First-principles data

formula  space group  case  method  result
tetragonal Al2CaS4  I422, #97  [100] axis strained uniaxially by +1.6%  PET-OMAD-S (machine-learned potential)  strain-induced change in total energy 0.643 meV/atom; applied uniaxial stress (σ > 0 for tension) 0.613 GPa
rhombohedral ordered In0.2Al0.8As0.8Sb0.2  R3m, #160  +1% equibiaxial strain in (0001)  MACE-MPA-0 (machine-learned potential)  strain-induced change in total energy 1.968 meV/atom; average in-plane stress (σ_xx + σ_yy)/2 (tensile > 0) 1.209 GPa
orthorhombic Ni5IrTaTi  Pmm2, #25  -0.5% equibiaxial strain in (010)  DFT (r2SCAN)  strain-induced change in total energy 0.756 meV/atom; average in-plane stress (σ_xx + σ_yy)/2 (tensile > 0) -1.976 GPa
ilmenite CdSnO3  R-3  +1.2% uniaxial strain along [1-100]  DFT (r2SCAN)  strain-induced change in total energy 1.028 meV/atom; applied uniaxial stress (σ > 0 for tension) 2.109 GPa
rhombohedral AlGa4In2Sb7  R3m, #160  +1.5% equibiaxial strain in (11-20)  DFT (PBEsol)  strain-induced change in total energy 3.857 meV/atom; average in-plane stress (σ_xx + σ_yy)/2 (tensile > 0) 1.411 GPa
orthorhombic Sn2CaSe3  Immm, #71  +2.25% shear, axes [001] and [010]  PET-OMat-S+D3(BJ) (machine-learned potential)  strain-induced change in total energy 0.574 meV/atom; shear stress σ_s 0.311 GPa
MgSn4Se5  R-3m  +1% biaxial strain in the (0001) plane  PET-OMat-S (machine-learned potential)  strain-induced change in total energy 0.945 meV/atom; average in-plane stress (σ_xx + σ_yy)/2 (tensile > 0) 0.570 GPa
monoclinic RuSe2  C2/m, #12  +3.6% shear, axes [001] and [010]  r²SCAN+D3(BJ)  strain-induced change in total energy 5.821 meV/atom; shear stress σ_s 2.558 GPa
TiRh7  Fm-3m  +2% biaxial strain in the (110) plane  r²SCAN+SOC  strain-induced change in total energy 18.46 meV/atom; average in-plane stress (σ_xx + σ_yy)/2 (tensile > 0) 10.31 GPa
Ru2Ga3  I4/mmm  +0.75% uniaxial strain along [100]  MACE-MPA-0 (machine-learned potential)  strain-induced change in total energy 0.449 meV/atom; applied uniaxial stress (σ > 0 for tension) 1.337 GPa
LiNbO2  P63/mmc  -3% uniaxial strain along [11-20]  r²SCAN+D3(BJ)-ATM  strain-induced change in total energy 11.96 meV/atom; applied uniaxial stress (σ > 0 for tension) -13.82 GPa
monoclinic ordered FrTlI1.5Br0.5  Pm, #6  [001] axis strained uniaxially by -2%  DFT (PBEsol)  strain-induced change in total energy 0.474 meV/atom; applied uniaxial stress (σ > 0 for tension) -0.159 GPa
rhombohedral CdPbSe2  R-3m, #166  [0001] axis strained uniaxially by +2%  DFT (r2SCAN)  strain-induced change in total energy 1.781 meV/atom; applied uniaxial stress (σ > 0 for tension) 1.187 GPa
monoclinic ZnBeCu4Ge2Se6Te2  Pm, #6  -1.6% equibiaxial strain in (001)  BEEF-vdW  strain-induced change in total energy 4.272 meV/atom; average in-plane stress (σ_xx + σ_yy)/2 (tensile > 0) -1.794 GPa
rhombohedral ordered Hg0.25Zn0.75S0.75Te0.25  R3m, #160  [1-100] axis strained uniaxially by +0.8%  DFT (r2SCAN)  strain-induced change in total energy 0.101 meV/atom; applied uniaxial stress (σ > 0 for tension) 0.444 GPa
tetragonal AlGa2N3  I-4m2, #119  [110] axis strained uniaxially by +1.6%  PET-OMAD-S (machine-learned potential)  strain-induced change in total energy 1.570 meV/atom; applied uniaxial stress (σ > 0 for tension) 2.852 GPa